* Mo₅Nb₇ [Cmmm, no. 65]: r2SCAN shear modulus μ 66.2 GPa, Young's modulus (Y) 180 GPa, Poisson's coefficient ν 0.36, ρ_calc 9.26 g/cm^3, bulk modulus (K) 212 GPa, universal elastic anisotropy index 0.82
* Pt₂AgTe₃ [P3̄m1, no. 164]: r2SCAN ρ × λ (worst axis) 146 ×10⁻¹⁶ Ω m²
* BiCa₄SbN [I4mm, no. 107]: r²SCAN+rVV10 size of the N NMR quadrupolar coupling CQ 0.649 MHz, position of the highest-frequency peak in the nitrogen NQR spectrum 0.486 MHz
* InAu₅Pd₂Ca₂ [P4/mbm, no. 127]: r2SCAN ħω_p 4.65 eV, square root of the mean-square Fermi velocity 7.51 ×10⁵ m/s, bulk resistivity × electron mean free path 18.2 ×10⁻¹⁶ Ω m², minimum unscreened plasma frequency 4.37 eV, largest principal value of ωp 5.17 eV, product of resistivity and electron mean free path along the most favourable axis 14.8 ×10⁻¹⁶ Ω m²